Calculated properties

Fd-3m Co3O4(110) on Pm-3m BaSnO3(110), fit 2 / r2SCAN+rVV10 with HSE06 band edges / hole barrier from Co$_{3}$O$_{4}$ into BaSnO$_{3}$: 0.946 eV / electron barrier from BaSnO$_{3}$ into Co$_{3}$O$_{4}$: 1.56 eV
trigonal BaMg$_{2}$Sb$_{2}$(10$\bar{1}$1)/anti-Ruddlesden-Popper Ca$_{4}$P$_{2}$O(110) heterojunction / r2SCAN+rVV10 with HSE06 band edges / hole barrier from BaMg$_{2}$Sb$_{2}$ into Ca$_{4}$P$_{2}$O: 0.31 eV / electron barrier from Ca$_{4}$P$_{2}$O into BaMg$_{2}$Sb$_{2}$: -0.56 eV
P42/mnm TiO2(100) on P4/nmm ThOTe(001) / r2SCAN+rVV10 with HSE06 band edges / hole barrier from TiO$_{2}$ into ThOTe: -2.78 eV / electron barrier from ThOTe into TiO$_{2}$: 0.0538 eV
cubic PbTiO$_{3}$(110)/cubic GaAs(110) heterojunction / r2SCAN+rVV10 with HSE06 band edges / hole barrier from PbTiO$_{3}$ into GaAs: -2.32 eV / electron barrier from GaAs into PbTiO$_{3}$: -0.916 eV
trigonal CuScS$_{2}$(11$\bar{2}$0)/tetragonal LaCuOS(001) heterojunction / r2SCAN+rVV10 with HSE06 band edges / hole barrier from CuScS$_{2}$ into LaCuOS: -0.07 eV / electron barrier from LaCuOS into CuScS$_{2}$: -1.08 eV
tetragonal NiF$_{2}$(100)/cubic GaP(110) heterojunction / r2SCAN+rVV10 with HSE06 band edges / hole barrier from NiF$_{2}$ into GaP: -3.13 eV / electron barrier from GaP into NiF$_{2}$: 0.645 eV
cubic CdS(110)/cubic CuI(110) heterojunction / r2SCAN+rVV10 with HSE06 band edges / hole barrier from CdS into CuI: -1.18 eV / electron barrier from CuI into CdS: -1.62 eV
R-3c AlF3(0001) on P3121 AlPO4(0001) / r2SCAN+rVV10 with HSE06 band edges / hole barrier from AlF$_{3}$ into AlPO$_{4}$: -3.22 eV / electron barrier from AlPO$_{4}$ into AlF$_{3}$: -0.313 eV
cubic ZnS(100)/chalcopyrite CaGeN$_{2}$(001) heterojunction / r2SCAN+rVV10 with HSE06 band edges / hole barrier from ZnS into CaGeN$_{2}$: 0.290 eV / electron barrier from CaGeN$_{2}$ into ZnS: -0.315 eV
monoclinic AlGa$_{3}$N$_{4}$(010) [wurtzite (11-20)]/cubic ZnS(110) heterojunction, lattice match 2 / r2SCAN+rVV10 with HSE06 band edges / hole barrier from AlGa$_{3}$N$_{4}$ into ZnS: -0.756 eV / electron barrier from ZnS into AlGa$_{3}$N$_{4}$: -0.428 eV
I-4 ZnAl2Se4(100) on F-43m ZnSe(100) / r2SCAN+rVV10 with HSE06 band edges / hole barrier from ZnAl$_{2}$Se$_{4}$ into ZnSe: -0.445 eV / electron barrier from ZnSe into ZnAl$_{2}$Se$_{4}$: 0.442 eV
antiperovskite Sr$_{3}$BiN(110)/columbite CaNb$_{2}$O$_{6}$(010) heterojunction / r2SCAN+rVV10 with HSE06 band edges / hole barrier from Sr$_{3}$BiN into CaNb$_{2}$O$_{6}$: 4.81 eV / electron barrier from CaNb$_{2}$O$_{6}$ into Sr$_{3}$BiN: 0.249 eV
trigonal MgI$_{2}$(0001)/rhombohedral Cs$_{2}$O(0001) heterojunction / r2SCAN+rVV10 with HSE06 band edges / hole barrier from MgI$_{2}$ into Cs$_{2}$O: -3.52 eV / electron barrier from Cs$_{2}$O into MgI$_{2}$: -1.64 eV
tetragonal ZnSnP$_{2}$(110)/tetragonal ZnSiAs$_{2}$(110) heterojunction / r2SCAN+rVV10 with dielectric-dependent hybrid r2SCAN band edges (remark: not checked against measurements) / hole barrier from ZnSnP$_{2}$ into ZnSiAs$_{2}$: -0.18 eV / electron barrier from ZnSiAs$_{2}$ into ZnSnP$_{2}$: -0.17 eV
F-43m AlP(110) on P3121 GeO2(10-10) / r2SCAN+rVV10 with HSE06 band edges / hole barrier from AlP into GeO$_{2}$: 2.64 eV / electron barrier from GeO$_{2}$ into AlP: -0.53 eV
cubic PbSe(111)/wurtz-kesterite Ag$_{2}$ZnSiS$_{4}$(010) heterojunction / r2SCAN+rVV10 with HSE06 band edges / hole barrier from PbSe into Ag$_{2}$ZnSiS$_{4}$: 2.26 eV
cubic PbS(100)/orthorhombic BaTiO$_{3}$(100) heterojunction / r2SCAN+rVV10 with HSE06 band edges / hole barrier from PbS into BaTiO$_{3}$: 2.81 eV
tetragonal AlInAs$_{2}$(112) [zincblende (110)]/zinc-blende BeTe(110) heterojunction / r2SCAN+rVV10 with dielectric-dependent hybrid r2SCAN band edges (remark: not checked against measurements) / hole barrier from AlInAs$_{2}$ into BeTe: 0.23 eV / electron barrier from BeTe into AlInAs$_{2}$: -0.90 eV
hexagonal BeO(10$\bar{1}$0)/monoclinic MnPS$_{3}$(001) heterojunction / r2SCAN+rVV10 with HSE06 band edges / hole barrier from BeO into MnPS$_{3}$: -1.73 eV / electron barrier from MnPS$_{3}$ into BeO: 4.87 eV
I-42d MgSiAs2(001) on F-43m BeTe(100), fit 2 / r2SCAN+rVV10 with HSE06 band edges (remark: not checked against measurements) / hole barrier from MgSiAs$_{2}$ into BeTe: -0.40 eV / electron barrier from BeTe into MgSiAs$_{2}$: -1.02 eV
F-43m AlP(110) on P-4m2 InGaP2(100) [zincblende (110)], fit 2 / r2SCAN+rVV10 (remark: not checked against measurements) / hole barrier from AlP into InGaP$_{2}$: -0.81 eV / electron barrier from InGaP$_{2}$ into AlP: -0.31 eV
antifluorite Mg$_{2}$Si(110)/orthorhombic GeS(001) heterojunction / r2SCAN+rVV10 with HSE06 band edges / hole barrier from Mg$_{2}$Si into GeS: 1.07 eV / electron barrier from GeS into Mg$_{2}$Si: -0.0783 eV
tetragonal RuIn$_{3}$(001)/cubic SrO(100) heterojunction, lattice match 2 / r2SCAN+rVV10 with HSE06 band edges / hole barrier from RuIn$_{3}$ into SrO: 2.52 eV / electron barrier from SrO into RuIn$_{3}$: -1.70 eV
Fm-3m RbBr(100) on P63/mmc WSe2(0001) / r2SCAN+rVV10 with HSE06 band edges / hole barrier from RbBr into WSe$_{2}$: -1.40 eV / electron barrier from WSe$_{2}$ into RbBr: 2.54 eV
Fm-3m LiBr(100) on I4/mmm Ba2ZrO4(001) / r2SCAN+rVV10 with HSE06 band edges / hole barrier from LiBr into Ba$_{2}$ZrO$_{4}$: -1.36 eV / electron barrier from Ba$_{2}$ZrO$_{4}$ into LiBr: 0.165 eV
cubic Ge(110)/tetragonal AlInP$_{2}$(100) [zincblende (110)] heterojunction / HSE06 hybrid DFT (remark: not checked against measurements) / hole barrier from Ge into AlInP$_{2}$: 1.28 eV / electron barrier from AlInP$_{2}$ into Ge: -0.19 eV
trigonal Tm$_{2}$O$_{2}$S(01$\bar{1}$1)/trigonal SiO$_{2}$(10$\bar{1}$0) heterojunction / r2SCAN+rVV10 with HSE06 band edges (remark: 4f levels left out) / hole barrier from Tm$_{2}$O$_{2}$S into SiO$_{2}$: 2.44 eV / electron barrier from SiO$_{2}$ into Tm$_{2}$O$_{2}$S: -1.30 eV
monoclinic SrGeO$_{3}$(11$\bar{1}$)/orthorhombic SrH$_{2}$(100) heterojunction / r2SCAN+rVV10 with HSE06 band edges / hole barrier from SrGeO$_{3}$ into SrH$_{2}$: -3.10 eV / electron barrier from SrH$_{2}$ into SrGeO$_{3}$: -2.05 eV
fluorite CaF$_{2}$(111)/cubic AgCl(111) heterojunction / r2SCAN+rVV10 with HSE06 band edges / hole barrier from CaF$_{2}$ into AgCl: -2.95 eV / electron barrier from AgCl into CaF$_{2}$: 4.18 eV
tetragonal InGaP$_{2}$(001) [zincblende (100)]/tetragonal CdSnP$_{2}$(100) heterojunction, lattice match 4 / r2SCAN+rVV10 (remark: not checked against measurements) / hole barrier from InGaP$_{2}$ into CdSnP$_{2}$: -0.03 eV / electron barrier from CdSnP$_{2}$ into InGaP$_{2}$: 0.52 eV
cubic CaS(100)/cubic Ba$_{2}$MgWO$_{6}$(100) heterojunction / r2SCAN+rVV10 with HSE06 band edges / hole barrier from CaS into Ba$_{2}$MgWO$_{6}$: 2.02 eV / electron barrier from Ba$_{2}$MgWO$_{6}$ into CaS: 1.13 eV
I4/mcm TlSe(100) on Cmme Pb2OClF(001) / r2SCAN+rVV10 with HSE06 band edges / hole barrier from TlSe into Pb$_{2}$OClF: 1.53 eV / electron barrier from Pb$_{2}$OClF into TlSe: -1.28 eV